| Compound | Space group | Case | Functional | Remark | Result |
|---|---|---|---|---|---|
| YScTeO6 | No. 163 | evaluated at temperature T = 300 K | r²SCAN | - | a-axis lattice thermal conductivity of a single 100 nm grain 6.1 W/m·K; κ_L along b in a single 100 nm grain 6.1 W/m·K; phonon thermal conductivity in the c direction inside one 100 nm grain 5.1 W/m·K |
| Mn3Fe3Co2Pt2 | No. 99 | - | BEEF-vdW | doubtful: it relaxed to a cell whose proportions differ from the given one's by over 8% | calculated energy band gap 0.00 eV |
| Ba7Zr(BO3)6 | No. 148 | Be-for-B substitution, optimal growth conditions for forming the defect | r²SCAN with HSE06 band edges | - | charge-state +1 formation energy (E_F at the VB maximum) 1.51 eV; charge-state 0 formation energy (E_F at the VB maximum) 1.99 eV; charge-state -1 formation energy (E_F at the VB maximum) 3.32 eV |
| RbEuF3 | No. 167 | - | HSE06 | - | calculated energy band gap 1.65 eV |
| C12H8N4O9 | No. 2 | - | r²SCAN+rVV10 | - | effective mass of holes at 20° to the bc-plane normal 22 mₑ |
| Ti3Zn2Ga | No. 65 | - | r²SCAN | - | near-Fermi-level density of states (DOS, window half-width ≈ 0.2 eV) 0.864 states/eV per atom |
| Li4Bi3 | No. 139 | - | r²SCAN | - | intermediate principal plasma energy normalized to the largest 1; total solar absorptance of a smooth, flat surface 34 %; localised surface plasmon Q factor (−ε_1/ε_2) for 633 nm light 0.00; R(633 nm) 66 %; 633 nm reflectivity contrast between light polarizations 15 points |
| Y4RhZn2Al | R-3m | - | r²SCAN | - | real part ε_1 of the complex permittivity for 633 nm light 0.33; imaginary part of the relative permittivity at 633 nm 16 |